crystal  symmetry  method  result
Ce2Th2Te7  Cm  r2SCAN+rVV10  avg. Bader vol. (Ce) 22.3 Å^3; avg. Bader vol. (Th) 23.7 Å^3; avg. Bader vol. (Te) 38.2 Å^3
LaAc3N4  Cmmm  r²SCAN  avg. Bader vol. (La) 20.8 Å^3; avg. Bader vol. (Ac) 23.3 Å^3; avg. Bader vol. (N) 18.4 Å^3
BaSnI4  C2/m  r2SCAN+rVV10  avg. Bader vol. (Ba) 29.4 Å^3; avg. Bader vol. (Sn) 25.9 Å^3; avg. Bader vol. (I) 54.1 Å^3
Sr$_2$MgS$_3$  Pnma, orthorhombic  r²SCAN  avg. Bader vol. (Sr) 19.2 Å^3; avg. Bader vol. (Mg) 6.0 Å^3; avg. Bader vol. (S) 34.5 Å^3